Calculated properties

At the r²SCAN level, Zn2Ga3 intermetallic (#164) shows a formation energy relative to the convex hull of 120 meV atom⁻¹, a cohesive energy (E_coh) of 2.17 eV/atom, a total density of states (TDOS) at E_F of 0.32 per eV per atom, a band value of the electronic specific heat coefficient of 3.80 mJ/(mol K²) and a ρ_calc of 6.35 g/cm³.
According to PBEsol+DMFT, the cobalt ruthenium aluminum germanide Co3Ru3Al5Ge (#35) has a Sommerfeld constant of 12.12 mJ/(mol K²).
At the PBEsol+DMFT level, Pt5NiAu4 (P4/mmm) shows a Sommerfeld constant of 40.21 mJ/(mol K²).
According to PBEsol+DMFT, a sheet of CoSe (two layers, turned 180°, Se over Se) has a Sommerfeld constant of 6.562 mJ/(mol K²).
According to r2SCAN+rVV10, the praseodymium indium chloride PrIn2Cl5 (#62) has a C_v(50 K) of 99.2 J/(mol K), a C_v(100 K) of 155.2 J/(mol K), a C_v(200 K) of 185.6 J/(mol K), a C_v(298 K) of 192.8 J/(mol K), a C_v(600 K) of 197.6 J/(mol K) and a C_v(1000 K) of 199.2 J/(mol K).
At the r2SCAN+rVV10 level, CaBi4 intermetallic (#15) shows a formation energy relative to the convex hull of 78 meV atom⁻¹, a cohesive energy (E_coh) of 2.79 eV/atom, a total density of states (TDOS) at E_F of 0.39 per eV per atom, a band value of the electronic specific heat coefficient of 4.60 mJ/(mol K²), a ρ_calc of 9.13 g/cm³ and a spin-orbit-corrected formation energy per atom of -0.294 eV/atom.
According to PBEsol+DMFT, C1 Hf3 N3 Ti1 (#25) has a Sommerfeld constant of 6.408 mJ/(mol K²).
According to PBEsol+DMFT, the magnesium rhodium silicide MgRh2Si (#63) has a Sommerfeld constant of 4.620 mJ/(mol K²).
At the r²SCAN level, Cu2 F1 O2 (#15) shows a formation energy relative to the convex hull of 89 meV atom⁻¹, a cohesive energy (E_coh) of 3.80 eV/atom, a total density of states (TDOS) at E_F of 0.14 per eV per atom, a band value of the electronic specific heat coefficient of 1.60 mJ/(mol K²) and a ρ_calc of 5.36 g/cm³.
According to r²SCAN, HfCuP2 (P4/nmm) has a formation energy relative to the convex hull of 68 meV atom⁻¹, a cohesive energy (E_coh) of 5.02 eV/atom, a total density of states (TDOS) at E_F of 0.30 per eV per atom, a band value of the electronic specific heat coefficient of 2.84 mJ/(mol K²), a ρ_calc of 8.54 g/cm³ and a spin-orbit-corrected formation energy per atom of -0.755 eV/atom.
According to PBEsol+DMFT, TaMoW2 intermetallic (#225) (lattice parameters set to TaNbW2 values) has a Sommerfeld constant of 4.552 mJ/(mol K²).
According to r2SCAN+U+rVV10, the vanadium oxide V3O7 (#59) has a phonon entropy at 50 K of 9 J/(mol K), a phonon entropy at 100 K of 38 J/(mol K), a phonon entropy at 200 K of 108 J/(mol K), a phonon entropy at 298 K of 171 J/(mol K), a phonon entropy at 600 K of 312 J/(mol K) and a phonon entropy at 1000 K of 431 J/(mol K).